r2SCAN run on rhombohedral YPaO4 (R-3m) finished: unit cell volume (hexagonal axes) = 233.8 Å³, number of atoms in the cell = 18
PBEsol run on L12 AuAg3 (Pm-3m) finished: cell volume (4 atoms) = 66.67 Å³
OFR2 run on NiAs-type MgSe (P63/mmc) finished: cell volume = 79.97 Å³, number of atoms in the cell = 4
PET-OMAD-S (machine-learned potential) run on BeZn2Te3 (Imm2) finished: conventional cell volume = 311.0 Å³, number of formula units Z = 2
r2SCAN+D4 run on monoclinic La2TeI4 (P2_1/m) finished: cell volume V (Z = 2) = 567.3 Å³
MACE-MPA-0 (machine-learned potential) run on rhombohedral Ge5SSe2Te2 (R-3m) finished: conventional cell volume (hexagonal axes) = 714.2 Å³, number of formula units Z = 3
r2SCAN run on triclinic DyZnGa2Ge3 (P1) finished: cell volume (14 atoms) = 311.4 Å³, volume per atom = 22.24 Å³
revPBE run on tetragonal lanthanum oxychloride finished: unit cell volume (6 atoms) = 123.4 Å³
PET-OMAD-S (machine-learned potential) run on orthorhombic In2GaAl2As5 (Imm2) finished: volume of the unit cell (20 atoms) = 497.7 Å³, volume per atom = 24.88 Å³
r2SCAN run on monoclinic dicalcium uranate (Ca2UO5) (C2/c) finished: cell volume = 487.4 Å³, number of formula units Z = 4, volume per atom = 15.23 Å³
EAM (force field) run on tetragonal Pd20AgAu3 (I4/mmm) finished: unit-cell volume (Z = 2) = 723.7 Å³, volume per atom = 15.08 Å³
PBE run on cubic zirconium(IV) nitride (Zr3N4) (I-43d) finished: cell volume (28 atoms) = 449.5 Å³
PBE run on rhombohedral InGa4As5 (R3m) finished: unit cell volume (hexagonal axes, 30 atoms) = 747.5 Å³
PBEsol run on tetragonal AcInOSe2 (P4/nmm) finished: unit cell volume (10 atoms) = 236.2 Å³, volume per atom = 23.62 Å³
LAK run on Ca2Ta2O7 (Fd-3m) finished: unit cell volume = 1156 Å³, number of atoms in the cell = 88
r2SCAN run on trigonal silicon carbide (SiC) (P3m1) finished: unit cell volume (10 atoms) = 103.3 Å³